DFT results

compound	space group	theory	electronic density of states at the Fermi level N(EF) [per eV per atom]
IrZn2	I4/mmm	r2SCAN	0.23